Within r²SCAN, TaSeS in R3m, rhombohedral is found to have a crystal density of 7.38 g/cm3, a decomposition energy ΔE_d (compound minus competing phases) of 1 meV per atom, an energy of cohesion of 5.55 eV atom⁻¹ and a N(E_F) of 0.52 per eV per atom.
Cu2Mg(BO3)2 in Pnnm was studied in r²SCAN, where its crystal density equals 4.35 g/cm3, its decomposition energy ΔE_d (compound minus competing phases) equals 107 meV per atom and its energy of cohesion equals 5.47 eV atom⁻¹.
Within r²SCAN, iron hafnium nitride (Fe4HfN5) in R3m, rhombohedral is found to have a crystal density of 6.91 g/cm3, an energy of cohesion of 5.39 eV atom⁻¹ and a N(E_F) of 0.093 per eV per atom.
Within r²SCAN, Cs3Fe4S6 in C2/m is found to have a crystal density of 4.01 g/cm3, a decomposition energy ΔE_d (compound minus competing phases) of 28 meV per atom and an energy of cohesion of 3.94 eV atom⁻¹.